DFT results

Neutral palladium on the yttrium site in tetragonal Y2PdGe2 [P4/mbm, no. 127] (supercell size: 30 atoms) was studied in PBEsol, where its average DOS within approximately ±0.4 eV of the Fermi level equals 0.551 states/eV per atom. Within r2SCAN+rVV10, orthorhombic Cu2InTe3 [Imm2, no. 44] is found to have a σ_abs/V for a small spherical nanoparticle in water at λ = 400–700 nm of 9.3 μm²/μm³ and a σ_abs/V for a small spherical nanoparticle in water at λ = 700–1350 nm of 16 μm²/μm³. Within r2SCAN+rVV10, Cs3CaIn2Br9 [P-3m1] is found to have a V/N of 36.1 Å^3/atom. orthorhombic W2Mo [Cmcm, no. 63] was studied in r2SCAN, where its calculated density equals 16.21 g/cc, its formation energy with respect to competing phases equals 8 meV/atom, its atomisation energy per atom equals 7.19 eV/atom and its density of states at the Fermi energy equals 0.41 per eV per atom. Within r2SCAN+U, epsilon-Fe2O3 (for T = 300 K) is found to have an a-axis lattice thermal conductivity of a single 100 nm grain of 3.8 W m-1 K-1, a κL ∥ b (within one 100 nm grain) of 2.8 W m-1 K-1 and a lattice thermal conductivity along the c axis within a single 100 nm grain of 2.5 W m-1 K-1. ZnHf(SO4)3 [R3c] was studied in r2SCAN shifted to the HSE06 gap, where its optical absorption edge at 1 μm⁻¹ (direct transitions only) equals 6.74 eV, its calculated E_onset − Eg equals 0.05 eV, its optical absorption edge at 10 μm⁻¹ (direct transitions only) equals 7.04 eV, its direct-transition absorption coefficient α(589 nm) equals 0.00 per μm and its maximum theoretical PV efficiency for a 0.5-micrometer-thick absorber (direct absorption only) equals 0.0 %. Tin-site antimony in cubic Bi12SnO20 [I23, no. 197] (defect formation energy minimized over growth conditions) was studied in r2SCAN with HSE06 band edges, where its E_f(q = +1, EF = E_VBM) equals -2.35 eV. tetragonal MgInAlSe4 [I-4, no. 82] (for T = 300 K) was studied in r2SCAN+rVV10, where its cubic-to-harmonic force ratio in percent at classical thermal displacements equals 19, its percentage share of four-phonon interactions in the scattering of heat-conducting phonons equals 9 and its off-diagonal contribution to lattice thermal conductivity in percent equals 1. Cs2CuSnTeSe3 [Cm] was studied in MACE-MPA-0 (machine-learned potential), where its Hill shear modulus equals 7.09 GPa, its Hill-averaged Young's modulus equals 18.59 GPa, its ν (Hill average) equals 0.312, its vL (polycrystal) equals 2.347 km s⁻¹, its transverse acoustic velocity vT in polycrystalline form equals 1.228 km s⁻¹ and its θD from the mean sound velocity equals 124.0 K. TaMn [R-3m] was studied in r2SCAN, where its magnetization M equals 0.00 μB/atom. the (110) monoclinic RbSbO2 surface [C2/c, no. 15] (Rb-terminated, with O beneath, from the bulk band edges) was studied in HSE06, where its surface EA equals 0.54 eV. spinel Ni3S4 was studied in PBEsol, where its site-resolved spin magnetic moment of Ni equals 0.00 μB. Within HSE06, monoclinic ZrWO2N2 [P2_1, no. 4] is found to have a calculated Eg (direct) of 2.98 eV. Nb(110)/TiSi(110) (FeB type) was studied in r2SCAN+rVV10 (remark: this method failed its lab check), where its interface separation energy equals 3.53 J m⁻², its work of adhesion Wad (at most 2γ_metal) equals 3.53 J m⁻² and its wetting angle equals 65 degrees. Within HSE06, monoclinic K4AuHCl2 [P2/m, no. 10] is found to have a calculated band gap of 3.53 eV. The (001) surface of YCuSb2 [P4/nmm] (ending in half a plane of Sb over Y) was studied in r2SCAN, where its workfunction equals 4.80 eV.